First-principles data

* Pt3Sb2 (Ibam): r2SCAN energy width of the hyperbolic regime 0.00 eV, metric chroma (C*) 4, CIE 1976 lightness (L*) 78, a* 1, CIELAB yellow-blue coordinate b* 3, lowest principal plasma energy 3.68 eV
* half-Heusler ScPtSn: r2SCAN energy width of the hyperbolic regime 0.00 eV, metric chroma (C*) 12, CIE 1976 lightness (L*) 70, a* -10, CIELAB yellow-blue coordinate b* -6, lowest principal plasma energy 4.30 eV
* Sc₂H₃Cl₂ (R-3m): r²SCAN+rVV10 energy width of the hyperbolic regime 0.47 eV, metric chroma (C*) 1, CIE 1976 lightness (L*) 53, a* 1, CIELAB yellow-blue coordinate b* 0.00, lowest principal plasma energy 0.57 eV
* LiZn₂ (I4₁/amd): r2SCAN energy width of the hyperbolic regime 0.00 eV, metric chroma (C*) 2, CIE 1976 lightness (L*) 86, a* 0.00, CIELAB yellow-blue coordinate b* -2, lowest principal plasma energy 7.16 eV
* NaAuIn₂ (Cmcm): r2SCAN energy width of the hyperbolic regime 0.00 eV, metric chroma (C*) 2, CIE 1976 lightness (L*) 82, a* 2, CIELAB yellow-blue coordinate b* 0.00, lowest principal plasma energy 3.76 eV
* MgNiAs (Pnma): r2SCAN energy width of the hyperbolic regime 0.00 eV, metric chroma (C*) 10, CIE 1976 lightness (L*) 63, a* 7, CIELAB yellow-blue coordinate b* -6, lowest principal plasma energy 3.27 eV
* CaMgHg2 (Fm-3m): r2SCAN energy width of the hyperbolic regime 0.00 eV, metric chroma (C*) 11, CIE 1976 lightness (L*) 93, a* -2, CIELAB yellow-blue coordinate b* 10, lowest principal plasma energy 7.18 eV
* LiSrPt (Pnma): r2SCAN energy width of the hyperbolic regime 0.00 eV, metric chroma (C*) 10, CIE 1976 lightness (L*) 68, a* -6, CIELAB yellow-blue coordinate b* -8, lowest principal plasma energy 2.84 eV
* LuPdGa₂ (Cmcm): r2SCAN energy width of the hyperbolic regime 0.00 eV, metric chroma (C*) 5, CIE 1976 lightness (L*) 79, a* -2, CIELAB yellow-blue coordinate b* 5, lowest principal plasma energy 4.56 eV
* SrPt₂Al₂ (I4/mmm): r2SCAN energy width of the hyperbolic regime 0.00 eV, metric chroma (C*) 13, CIE 1976 lightness (L*) 88, a* -3, CIELAB yellow-blue coordinate b* 12, lowest principal plasma energy 4.24 eV
* CsRu2Sb2 (I4/mmm): r2SCAN energy width of the hyperbolic regime 0.05 eV, metric chroma (C*) 9, CIE 1976 lightness (L*) 74, a* -6, CIELAB yellow-blue coordinate b* 7, lowest principal plasma energy 1.03 eV
* BiPo (P-3m1): r2SCAN energy width of the hyperbolic regime 0.00 eV, metric chroma (C*) 2, CIE 1976 lightness (L*) 91, a* -1, CIELAB yellow-blue coordinate b* -1, planar-surface αs 29 %